First-principles data

rock-salt ScSe [Fm-3m], +1.5% biaxial strain in the (110) plane, other dimensions held
functional: r2SCAN meta-GGA
mean nearest-neighbor separation: 2.751 Å
minimum distance from Se to its nearest neighbors: 2.751 Å
d<sub>max</sub> from Se to its first coordination shell: 2.771 Å

VSnS<sub>2</sub>Se<sub>2</sub> [P-3m1, trigonal], ε<sub>biax</sub> = +2% in the (0001) plane, all other strains zero
functional: rVV10
mean nearest-neighbor separation: 2.599 Å
minimum distance from S to its nearest neighbors: 2.614 Å
d<sub>max</sub> from S to its first coordination shell: 2.614 Å

YLaPdCu [F-43m], on the lattice of YScPdCu
functional: r2SCAN meta-GGA
mean nearest-neighbor separation: 2.930 Å
average La-site bond length (8 nearest neighbors): 2.930 Å

LuVPO [Pmma, orthorhombic], ε<sub>biax</sub> = +2% in the (100) plane, all other strains zero
functional: HSE06 hybrid DFT
mean nearest-neighbor separation: 2.271 Å
minimum distance from Lu to its nearest neighbors: 2.140 Å
d<sub>max</sub> from Lu to its first coordination shell: 2.140 Å

Li<sub>2</sub>BaHfO<sub>4</sub> [I-42m, tetragonal], at the lattice parameters of Li<sub>2</sub>BaTiO<sub>4</sub>
functional: HSE06 hybrid DFT
mean nearest-neighbor separation: 2.051 Å
average Hf-site bond length (4 nearest neighbors): 1.948 Å

BaIn<sub>2</sub>B<sub>2</sub>O<sub>7</sub> [Cmcm, orthorhombic], at the lattice parameters of BaGa<sub>2</sub>B<sub>2</sub>O<sub>7</sub>
functional: HSE06 hybrid DFT
mean nearest-neighbor separation: 1.673 Å
average In-site bond length (4 nearest neighbors): 2.021 Å

BaCa<sub>4</sub>O<sub>5</sub> [C2/m, monoclinic], at the lattice parameters of BaSr<sub>4</sub>O<sub>5</sub>
functional: r2SCAN meta-GGA
mean nearest-neighbor separation: 2.414 Å
average Ca-site bond length (6 nearest neighbors): 2.585 Å

Sr<sub>2</sub>CuPd<sub>3</sub>P<sub>4</sub> [P-4m2, tetragonal], ε<sub>biax</sub> = +3% in the (001) plane, all other strains zero
functional: r2SCAN meta-GGA
mean nearest-neighbor separation: 2.655 Å
minimum distance from P to its nearest neighbors: 2.458 Å
d<sub>max</sub> from P to its first coordination shell: 2.548 Å

Ta<sub>6</sub>FeP<sub>2</sub> [P-62m, hexagonal], shear strain of +3.38% between the [1-100] and [11-20] directions
functional: r2SCAN meta-GGA
mean nearest-neighbor separation: 2.545 Å
minimum distance from Fe to its nearest neighbors: 2.420 Å
d<sub>max</sub> from Fe to its first coordination shell: 2.452 Å

TiAuIn [F-43m, cubic], at the lattice parameters of HfAuIn
functional: r2SCAN meta-GGA
mean nearest-neighbor separation: 2.784 Å
average Ti-site bond length (4 nearest neighbors): 2.784 Å

(110) TaMo surface [P4mm, tetragonal], film thickness 6.8 Å
functional: r2SCAN meta-GGA
mean nearest-neighbor separation: 2.714 Å
slab thickness between the outermost nuclei: 4.505 Å
minimum distance between any two atoms: 2.660 Å

Sr<sub>2</sub>AgMg [Amm2, orthorhombic], at the lattice parameters of Sr<sub>2</sub>AgZn
functional: r2SCAN meta-GGA
mean nearest-neighbor separation: 3.075 Å
average Mg-site bond length (2 nearest neighbors): 2.757 Å